Calculated properties

Q: What does HSE12s give for tetragonal Hf5Ru4Co [P4/mmm]?
A: The unit cell volume (10 atoms) is 165.8 Å³.

Q: What does PET-OMAD-S (machine-learned potential) give for orthorhombic La2PdIrMg4 [Amm2]?
A: The unit cell volume is 365.1 Å³ and the number of atoms in the cell is 16.

Q: What does r²SCAN give for Hf2Ni [I4/mcm]?
A: The volume of the unit cell is 211.6 Å³, the number of atoms in the cell is 12 and the volume per atom is 17.63 Å³.

Task: estimate the SevenNet-l3i5 (machine-learned potential) result for cubic MgSc2Ga [Fm-3m].
Answer: volume of the unit cell (Z = 4) 330.7 Å³ and volume per atom 20.67 Å³

Task: estimate the r²SCAN result for delafossite silver indium oxide.
Answer: cell volume V (hexagonal axes) 177.7 Å³ and number of atoms in the cell 12

Q: What does r²SCAN give for trigonal SrCa2Se3 [P-3m1]?
A: The cell volume (6 atoms) is 166.5 Å³.

Task: estimate the GGA-PBEsol result for orthorhombic HCoSe2 [Cmcm].
Answer: volume of the conventional unit cell 257.3 Å³, number of atoms in the cell 16 and volume per atom 16.08 Å³

Q: What does SevenNet-l3i5 (machine-learned potential) give for CaAl2HfO6 [R32]?
A: The unit cell volume (hexagonal axes, Z = 3) is 298.5 Å³.

Task: estimate the MACE-MPA-0 (machine-learned potential) result for tetragonal ordered K0.5NaLi0.5O [I4mm].
Answer: unit-cell volume 207.0 Å³, number of atoms in the cell 12 and volume per atom 17.25 Å³

Task: estimate the r²SCAN result for monoclinic Ni5Os2 [C2/c].
Answer: unit cell volume 321.7 Å³ and number of atoms in the cell 28

Q: What does PET-MAD-S 1.6 (machine-learned potential) give for γ-tin(II) fluoride [P4_12_12]?
A: The unit cell volume (Z = 4) is 216.3 Å³ and the volume per atom is 18.02 Å³.

Task: estimate the r2SCANh result for triclinic TlInP2Se6 [P-1].
Answer: cell volume 564.0 Å³ and number of atoms in the cell 20

Task: estimate the r²SCAN result for orthorhombic Mn2NiCuAs2 [Pmn2_1].
Answer: unit cell volume (Z = 2) 173.3 Å³ and volume per atom 14.44 Å³

Task: estimate the r2SCAN+rVV10 result for triclinic Li3Ti3Cl14 [P1].
Answer: volume of the unit cell 472.6 Å³ and number of formula units Z 1

Q: What does MACE-MPA-0 (machine-learned potential) give for tetragonal Ti2WMn3 [P4/mmm]?
A: The unit-cell volume (6 atoms) is 79.86 Å³ and the volume per atom is 13.31 Å³.

Task: estimate the Stillinger-Weber (force field) result for trigonal HgZn2Te3 [P3m1].
Answer: volume of the conventional unit cell (6 atoms) 180.2 Å³ and volume per atom 30.04 Å³

Task: estimate the LDA result for tetragonal Sc2BC2 [I4/mmm].
Answer: unit cell volume 112.1 Å³ and number of atoms in the cell 10

Q: What does r2SCAN+rVV10 give for monoclinic VPb2Br6 [C2/m]?
A: The conventional cell volume (18 atoms) is 527.9 Å³.

Task: estimate the N12 result for orthorhombic Ag2SbAsSe4 [Imma].
Answer: cell volume (32 atoms) 703.9 Å³

Q: What does r2SCAN+rVV10 give for CeSnAsN [R-3m]?
A: The unit cell volume (hexagonal axes) is 526.1 Å³ and the number of atoms in the cell is 24.

Q: What does r²SCAN give for L12 ScAl3 [Pm-3m]?
A: The unit cell volume is 68.20 Å³ and the number of atoms in the cell is 4.

Task: estimate the GGA-PBEsol result for orthorhombic Fe5Pt4Ni [Pmmm].
Answer: volume of the conventional unit cell 129.3 Å³, number of formula units Z 1 and volume per atom 12.93 Å³

Q: What does r²SCAN give for Y3Ag2Zn9 [Immm]?
A: The cell volume (Z = 2) is 501.8 Å³.

Q: What does PET-OMat-S (machine-learned potential) give for tetragonal Ti2AgCu [P4mm]?
A: The unit cell volume (Z = 1) is 62.99 Å³.